When VYSrBaO<sub>6</sub> (space group I-4, No. 82) is calculated with HSE06 hybrid DFT, the cell volume V is 270.5 Å³ and the number of atoms in the cell is 20.
We ran MACE-MPA-0 (machine-learned potential) on Ba<sub>4</sub>TeSe<sub>3</sub> (space group Pm-3m, No. 221) and found that its unit cell volume is 311.6 Å³, its number of formula units Z is 1 and its volume per atom is 38.96 Å³.
When zinc-blende CdS (space group F-43m) is calculated with DFT (PBEsol), the volume of the unit cell (8 atoms) is 197.1 Å³.
When Np (space group Im-3m, No. 229) is calculated with HSE06 hybrid DFT, the cell volume V is 32.99 Å³ and the number of atoms in the cell is 2.
When Zn<sub>2</sub>CdMgS<sub>4</sub> (space group Amm2, No. 38) is calculated with DFT (PBEsol), the unit cell volume (16 atoms) is 341.7 Å³ and the volume per atom is 21.36 Å³.
We ran DFT (PBE) on NbMoN<sub>2</sub> (space group P-6m2, No. 187) and found that its unit cell volume (4 atoms) is 42.19 Å³.
When SnAu<sub>6</sub>Sb (space group Fm-3m, No. 225) is calculated with PET-OMat-S (machine-learned potential), the volume of the conventional unit cell (32 atoms) is 634.8 Å³.
We ran r2SCAN meta-GGA on Sc2PtSi (space group Fm-3m) and found that its unit-cell volume (Z = 4) is 287.7 Å³.